When Ga4ScTa2 in I4/mmm is calculated with PET-MAD-S 1.6 (machine-learned potential), the volume of the conventional unit cell (Z = 2) is 239.2 Å³.

When Ca2PbV2O8 in R3m is calculated with PBE+U, the cell volume V (hexagonal axes, 39 atoms) is 549.1 Å³ and the volume per atom is 14.08 Å³.

We ran PBEsol on Al6Co5Cu2Ir in Pm and found that its unit cell volume is 176.8 Å³ and its number of atoms in the cell is 14.

When LiS2Yb in R-3m is calculated with BEEF-vdW, the conventional cell volume (hexagonal axes, Z = 3) is 235.9 Å³ and the volume per atom is 19.66 Å³.

We ran SCAN+rVV10 on ordered Mg0.5Hg0.5S in Pmc21 and found that its cell volume is 190.5 Å³ and its number of atoms in the cell is 8.

We ran PET-MAD-S 1.6 (machine-learned potential) on Ti6IrAu in Pm-3 and found that its unit cell volume is 129.2 Å³ and its number of atoms in the cell is 8.

When AlGaSe8W2 in Cm is calculated with revTPSS, the conventional cell volume is 510.0 Å³, the number of atoms in the cell is 24 and the volume per atom is 21.25 Å³.

When Th2TiC2Se2 in I4/mmm is calculated with r²SCAN, the unit cell volume is 265.7 Å³ and the number of formula units Z is 2.